Calculated properties

* AuAlS2 [I4/mcm]: AM05 (remark: without LO-TO splitting) highest-frequency Γ mode without LO–TO splitting 495 cm-1
* Ge1 O9 Rb2 Si3 [P6₃/m], holes: r2SCAN with spin–orbit coupling 600 K Seebeck coefficient when doped to 1e+18 carriers per cubic centimeter 768 uV/K, 600 K Seebeck coefficient when doped to 1e+19 carriers per cubic centimeter 570 uV/K, 600 K Seebeck coefficient when doped to 1e+20 carriers per cubic centimeter 372 uV/K, 600 K Seebeck coefficient when doped to 1e+21 carriers per cubic centimeter 177 uV/K
* ordered PrMn₂Ge₀.₂₅Si₀.₇₅C [Pm]: PBEsol (remark: 4f levels left out) calculated band gap 0.00 eV
* TaN(101̄0) [P6̄m2]/CuNbO₃(110): r2SCAN+rVV10 shortest interatomic distance across the interface 1.96 angstrom, interfacial dipole -0.11 eV
* Rh4 Sc3 Y1 [R3̄m]: r2SCAN unscreened Drude plasma frequency ħω_p 4.75 eV, lowest plasmon excitation energy 11.13 eV, plasmonic quality factor −ε1/ε2 at 633 nm 0.43, solar energy absorption of an opaque layer 41 %, T_lum (film thickness 10 nm) 45 %, width of the hyperbolic region 0.00 eV
* Gd1 K4 Np3 O12 [C2/m]: r2SCAN+U occupation n_3p per K atom 6.0, centroid of the occupied K 3p PDOS (E_VBM = 0) -12.79 eV, occupation n_5d per Gd atom 1.1, centroid of the occupied Gd 5d PDOS (E_VBM = 0) -3.50 eV, occupation n_4f per Gd atom 7.1, centroid of the occupied Gd 4f PDOS (E_VBM = 0) -3.31 eV
* PuPt2GeH [Cmcm]: r2SCAN volume per atom 15.9 Å^3/atom
* In2Ti2O7 [C2/m]: r2SCAN ρ 4.82 g/cm3, energy relative to competing phases 33 meV per atom, cohesive energy of the solid 5.72 eV atom⁻¹
* glassy IGZO (In:Zn:Ga = 55:39:6): r2SCAN+rVV10 (remark: a learned potential made the glass) mass density 6.30 g/cm3
* In2 Pd2 Sc1 [R3̄m]: r2SCAN volume-specific absorption cross-section σ_abs/V of a small sphere in H₂O (400–700 nm) 16 μm²/μm³, volume-specific absorption cross-section σ_abs/V of a small sphere in H₂O (700–1350 nm) 4.7 μm²/μm³
* YBi(PO4)2 [I-4m2], Cl on O's site, site 8i at 0.32 0 0.1, in the growth that favours it most: r2SCAN with HSE06 band edges defect formation energy at mid-gap 2.57 eV
* F-43m BN(110) on R-3m Sb2Te3(0001): r2SCAN+rVV10 work of separation 0.349 J/m^2, shortest interatomic distance across the interface 3.23 angstrom, interfacial dipole 0.227 eV